Computed values

We ran EAM (force field) on Ti3Mg in Pm-3m (remark: without LO-TO splitting) and found that its highest optical phonon frequency at Γ is 341 1/cm.

We ran DFT-HSE06 on Cu2ZnSiTe2S2 in P1 and found that its calculated band gap is 2.08 eV.

When Sr3Pd3Al8 in Immm is calculated with DFT-r2SCAN, the plasma energy is 3.50 eV, the rms electron group velocity at EF is 6.11 ×10⁵ m/s, the λ × ρ0 is 25.6 ×10⁻¹⁶ Ω m², the smallest principal plasma frequency is 3.05 eV, the highest plasma frequency ωp in any direction is 3.85 eV and the figure of merit ρλ along the optimal transport axis is 20.7 ×10⁻¹⁶ Ω m².

When Sc3SnO in P4/mbm is calculated with DFT-r2SCAN, the plasma energy is 2.36 eV, the rms electron group velocity at EF is 2.51 ×10⁵ m/s, the λ × ρ0 is 23.5 ×10⁻¹⁶ Ω m², the smallest principal plasma frequency is 2.17 eV, the highest plasma frequency ωp in any direction is 2.71 eV and the figure of merit ρλ along the optimal transport axis is 16.8 ×10⁻¹⁶ Ω m².

When Sr2PbO4 in Pbam (at 300 K) is calculated with DFT-r2SCAN, the a-axis lattice thermal conductivity of a single 100 nm grain is 3.6 W/m-K, the phonon thermal conductivity in the b direction inside one 100 nm grain is 3.5 W/m-K and the single-grain lattice thermal conductivity κl (c axis, 100 nm grain) is 5.6 W/m-K.

We ran DFT-r2SCAN on V2FeCo in P4/mmm and found that its principal component of the electric field gradient at the vanadium site is 0.67 ×10²¹ V/m², its quadrupole asymmetry parameter for vanadium is 0.21, its modulus of the vanadium nuclear quadrupole coupling e²Qq/h is 0.842 MHz, its highest zero-field quadrupole resonance frequency of the V nuclei is 0.180 MHz, its principal component of the electric field gradient at the iron site is -0.06 ×10²¹ V/m² and its quadrupole asymmetry parameter for iron is 0.00.

When rocksalt neptunium monophosphide is calculated with DFT-PBEsol, the C44 is 5.03 GPa, the maximum local spin moment is 3.354 Bohr magnetons and the Poisson's ratio from the Hill-averaged bulk and shear moduli is 0.358. As measured, NpP (Fm-3m) has an ordered moment of 2.3 μB (NaCl type, for Np, larger of two moments in 3+3- structure).

We ran DFT-HSE06 on RaSb2F12 in C2 and found that its calculated direct band gap is 7.47 eV, its calculated band gap with SOC is 7.46 eV and its calculated Eg^dir (with SOC) is 7.46 eV.

We ran r2SCAN+rVV10 on Ca3MgSe4 in P4/mmm and found that its total magnetic moment per atom is 0.00 μ_B/atom.

When NbCo3Si4 in R3 is calculated with PET-OMat-S (machine-learned potential), the bulk elastic modulus is 164 GPa.

When Sc2(SO4)3 in R-3c is calculated with DFT-r2SCAN (remark: has imaginary modes), the electronic part of the relative permittivity (εel) is 2.62, the n is 1.62, the birefringence Δn is 0.023, the normal-incidence reflectance below the band gap is 0.056, the electronic dipole polarizability is 21.1 Å³ per formula unit and the highest polar longitudinal optical phonon frequency is 1292 1/cm.

We ran DFT-r2SCAN on BaMg2FeH8 in P-3m1 and found that its highest polar longitudinal optical phonon frequency is 1837 1/cm.

When the (111) surface plane of Ba5Al6O14 in Cmc2_1 is calculated with DFT-r2SCAN, the specific surface energy is 0.84 J m-2.

When Ba3InGe in C2/m is calculated with DFT-r2SCAN, the modulus of the germanium nuclear quadrupole coupling e²Qq/h is 30.5 MHz and the highest zero-field quadrupole resonance frequency of the Ge nuclei is 5.08 MHz.

When electrons in Ga7AlO12 in P-1 is calculated with r2SCAN+SOC, the thermopower at 900 K for a doping level of 1e+18 cm⁻³ is -476 μV K⁻¹, the thermopower at 900 K for a doping level of 1e+19 cm⁻³ is -281 μV K⁻¹ and the thermopower at 900 K for a doping level of 1e+20 cm⁻³ is -113 μV K⁻¹.

We ran Boltzmann equation in the hybrid HSE06 on BaRu2O6 in P-31m (remark: without scattering by spins) and found that its ratio of maximum to minimum directional lattice thermal conductivity at 300 K from the Boltzmann transport equation with HSE06 is 2.53, its smallest eigenvalue of κ_lat (HSE06, phonon BTE, T = 300 K) is 3.44 W/m-K and its κl,avg (HSE06, T = 300 K) is 6.95 W/m-K.

When the CeO2(110) (Fm-3m)/Zn2V2O7(021) (C2/m) interface is calculated with r2SCAN+rVV10 with HSE06 band edges, the VBO (film − the substrate) is -0.0841 eV and the CBO (film − the substrate) is -0.0582 eV.

When Ti2Ir2GaAl in P-6m2 is calculated with DFT-r2SCAN, the crystal density is 10.8 g/cm³.

When Pa2VO6 in Pnnm is calculated with DFT-HSE06, the calculated direct band gap is 1.93 eV and the calculated band gap with SOC is 1.68 eV.

We ran r2SCAN+U on Mn2Ti3O8 in C2/m (at 300 K) and found that its a-axis lattice thermal conductivity of a single 100 nm grain is 2.8 W/m-K, its phonon thermal conductivity in the b direction inside one 100 nm grain is 3.4 W/m-K and its single-grain lattice thermal conductivity κl (c axis, 100 nm grain) is 3.6 W/m-K.

We ran DFT-r2SCAN on YScO2Te in P2_1/m (temperature: 300 K) and found that its cubic-to-harmonic force ratio in percent at classical thermal displacements is 14, its percent 4-phonon contribution to τ⁻¹ of heat-carrying phonons is 5 and its coherence contribution to lattice thermal conductivity in percent is 3.

When SrHfN2O8 in P-3 is calculated with HSE06+BSE, the binding energy Eb of the lowest-energy direct exciton is 1.232 eV, the energy of the first bright exciton is 4.911 eV and the n at 589 nm including e–h interaction is 1.914.

We ran DFT-r2SCAN on BaCu2GeSeS3 in P1 and found that its crystal density is 4.47 g/cm³.

When Pnma NiSi(001) on P63/mmc Ti2AlN(10-10) is calculated with r2SCAN+rVV10, the work of separation per unit area is 2.48 J m-2, the minimum atom–atom distance between film and substrate is 1.90 Å and the contact potential difference Φ(film) − Φ(substrate) is 0.64 eV.